Compound, Space group, Method, Result
MgZrSe2, "P63/mmc, no. 194", PBEsol, unit cell volume 158.5 Å³; number of formula units Z 2
Y3Cu2In3, "P-62m, no. 189", SevenNet-l3i5 (machine-learned potential), unit cell volume 183.8 Å³; number of formula units Z 1
merenskyite (palladium ditelluride), -, SevenNet-0 (machine-learned potential), cell volume V (3 atoms) 76.95 Å³; volume per atom 25.65 Å³
Y2CoPt, P4/mmm, PBEsol, cell volume (4 atoms) 77.23 Å³; volume per atom 19.31 Å³
Cs2NiO2, "I4/mmm, no. 139", r2SCAN+rVV10, conventional cell volume (Z = 2) 254.4 Å³
K2PdF3Br, "Amm2, no. 38", r2SCAN+D3(BJ), volume of the conventional unit cell 274.1 Å³; number of formula units Z 2
Mn2IF3, Pc, r2SCAN+U, cell volume V (12 atoms) 240.8 Å³
Ti3Ta3N7, R3, r²SCAN, volume of the conventional unit cell (hexagonal axes) 411.5 Å³; number of formula units Z 3; volume per atom 10.55 Å³
Y3GeTe2, C2/c, r2SCAN+rVV10, unit cell volume (Z = 4) 668.2 Å³
TaMoCo3Ni3, "Amm2, no. 38", EAM (force field), unit cell volume 191.2 Å³; number of formula units Z 2
In2Al3GaAs4Sb2, "Cm, no. 8", MACE-MPA-0 (machine-learned potential), cell volume V 657.0 Å³; number of atoms in the cell 24
K2Li4PSb, Pmm2, HSE06, volume of the conventional unit cell 196.5 Å³; number of atoms in the cell 8
β-mercury(II) sulfide, -, PBEsol+D3, volume of the unit cell 198.0 Å³; number of formula units Z 4
Tl2CuPS4, C222, rev-vdW-DF2, unit cell volume 348.8 Å³; number of atoms in the cell 16; volume per atom 21.80 Å³
Tl4C3, "R-3m, no. 166", PET-OMat-S (machine-learned potential), "volume of the conventional unit cell (hexagonal axes, 21 atoms) 418.3 Å³"
CaLa2H8, "P-3m1, no. 164", r²SCAN, unit cell volume 131.6 Å³; number of atoms in the cell 11
PbBi2Po2Te2, R-3m, optB86b-vdW, unit-cell volume (hexagonal axes) 741.9 Å³; number of atoms in the cell 21; volume per atom 35.33 Å³
RuCu3Ga5, "I-4m2, no. 119", LDA, cell volume (18 atoms) 269.3 Å³
NaTa3O8, "Pmmn, no. 59", SevenNet-0+D3(BJ) (machine-learned potential), volume of the unit cell (Z = 2) 343.1 Å³; volume per atom 14.30 Å³
Ba3GeO5, "I4/mcm, no. 140", MACE-MPA-0 (machine-learned potential), conventional cell volume (Z = 4) 656.6 Å³
Sm2Co3Ge5, Ibam, r²SCAN, conventional cell volume (Z = 4) 660.8 Å³
LaCoGe, "P4/nmm, no. 129", r²SCAN, unit cell volume 125.7 Å³; number of formula units Z 2
Sr2Cu6As5, "I4/mmm, no. 139", r²SCAN, conventional cell volume 465.2 Å³; number of formula units Z 2
GeMo2O8, "P2/c, no. 13", HSE06, volume of the unit cell 244.9 Å³; number of atoms in the cell 22